First-principles data

We ran r²SCAN on the 193Ir Mössbauer spectrum of YTiIr2Al in I-4m2 and found that its δ_IS (Ir, rel. to Ir metal) is 2.20 mm/s.

We ran r²SCAN on 193Ir Mössbauer spectroscopy of tetragonal GaIrRuTa in I-4m2 and found that its δ_IS (Ir, rel. to Ir metal) is 0.30 mm/s.

We ran r²SCAN on 193Ir Mössbauer spectroscopy of tetragonal AlZnIr2Mn2Ti2 in P-4m2 and found that its δ_IS (Ir, rel. to Ir metal) is 0.98 mm/s.

We ran r²SCAN on 193Ir Mössbauer spectroscopy of monoclinic IrMnCa2O6 in C2/m and found that its δ_IS (Ir, rel. to Ir metal) is -0.72 mm/s.

We ran r²SCAN on 193Ir Mössbauer spectroscopy of cubic CuIrNbMg in F-43m and found that its δ_IS (Ir, rel. to Ir metal) is 1.84 mm/s and its Ir quadrupole splitting is 0.00 mm/s.

We ran r²SCAN on the 193Ir Mössbauer spectrum of Ta5VIr2 in P-4m2 and found that its δ_IS (Ir, rel. to Ir metal) is 1.54 mm/s.

We ran r²SCAN on 193Ir Mössbauer spectroscopy of cubic ZnIr2Mn in Fm-3m and found that its δ_IS (Ir, rel. to Ir metal) is -0.39 mm/s.

When 193Ir Mössbauer spectroscopy of monoclinic Ir2CdF12 in C2/c is calculated with r²SCAN, the δ_IS (Ir, rel. to Ir metal) is -0.41 mm/s.